Simulation summary

Calculations on the (100) face of barium palladium phosphide (BaPd2P4) [I4/mmm] (slab thickness = 10.2 Å) with rVV10 yield a workfunction of 4.4 eV.

With r²SCAN+D4, we obtain for intermetallic LaZnAl (100) [Imm2] (slab thickness = 4.6 Å) a workfunction of 3.5 eV.

Calculations on the (111) surface of Sc3ZnO [Pm-3m] (ending in Sc3Zn over O) with r2SCAN meta-GGA yield a workfunction of 4.0 eV.

Calculations on intermetallic Ca3Ni4Ga4 (110) [I-43m] (terminated by Ni over CaNi2Ga2) with r2SCAN meta-GGA yield a workfunction of 3.8 eV.

With r2SCAN meta-GGA, we obtain for intermetallic K3Au5In (011) [Imma] a workfunction of 3.1 eV.

Calculations on the (0001) face of hafnium gallium carbide (Hf2GaC) [P63/mmc] (terminated by Ga over Hf) with r2SCAN meta-GGA yield a workfunction of 4.5 eV.

With r2SCAN meta-GGA, we obtain for intermetallic IrRh3 (111) [Pm-3m] (slab thickness = 8.8 Å) a workfunction of 5.3 eV.

Calculations on the (332) surface of CoSn2 [I4/mcm] with r2SCAN meta-GGA yield a workfunction of 4.4 eV.

With r2SCAN meta-GGA, we obtain for intermetallic ThSc4 (100) [Cmmm] a workfunction of 3.4 eV.

With HSE06 hybrid DFT, we obtain for intermetallic PtCu2Al (010) [C2/m] (slab thickness = 6.9 Å) a workfunction of 4.4 eV.